DFT results

Calculations on the lithium nickel nitride Li₂NiN (space group P6/mmm, hexagonal) with derived from PBEsol and from the RPA on formation and cohesion (on PBE's orbitals) yield a RPA correction to the formation energy of 0.08 eV atom⁻¹.